First-principles data

formula & symmetry & method & result \\
\hline
monoclinic CoK$_{2}$I$_{4}$ & P2$_{1}$/m, no. 11 & r²SCAN+U+rVV10 & maximum spin moment within an atomic sphere 2.58 Bohr magnetons \\
rhombohedral PdMnSr$_{2}$O$_{6}$ & R$\bar{3}$m, no. 166 & r²SCAN+U & maximum spin moment within an atomic sphere 2.59 Bohr magnetons \\
orthorhombic Co$_{4}$La$_{3}$P$_{4}$ & Immm, no. 71 & r2SCAN & maximum spin moment within an atomic sphere 0.96 Bohr magnetons \\
tetragonal FeTi$_{4}$Ge$_{3}$ & I4/mcm, no. 140 & r2SCAN & maximum spin moment within an atomic sphere 2.78 Bohr magnetons \\
orthorhombic cobalt metasilicate & Pbca, no. 61 & r²SCAN+U & maximum spin moment within an atomic sphere 2.63 Bohr magnetons; energy of the lowest competing magnetic order relative to the lowest altermagnetic order -0.9 meV per magnetic atom \\
Mg14MnCrO16 & Pmmm & r²SCAN+U & maximum spin moment within an atomic sphere 4.14 Bohr magnetons \\
tetragonal AlPt$_{12}$Ni$_{3}$ & P4/mmm, no. 123 & r2SCAN & maximum spin moment within an atomic sphere 1.06 Bohr magnetons \\
monoclinic Ir$_{2}$SrBa$_{3}$O$_{9}$ & C2/c, no. 15 & r2SCAN & maximum spin moment within an atomic sphere 0.35 Bohr magnetons; energy of the lowest competing magnetic order relative to the lowest altermagnetic order -15 meV per magnetic atom \\
monoclinic CoHgKCl$_{5}$ & C2/c, no. 15 & r²SCAN+U+rVV10 & maximum spin moment within an atomic sphere 2.58 Bohr magnetons \\
Y5Fe2Ag & I4/mcm & r2SCAN & maximum spin moment within an atomic sphere 2.55 Bohr magnetons; energy of the lowest competing magnetic order relative to the lowest altermagnetic order -109 meV per magnetic atom \\
Sr2MnRh4Sb3 & P-4m2 & r2SCAN & maximum spin moment within an atomic sphere 3.96 Bohr magnetons \\
V5Rh6Si & Immm & r2SCAN & maximum spin moment within an atomic sphere 1.26 Bohr magnetons \\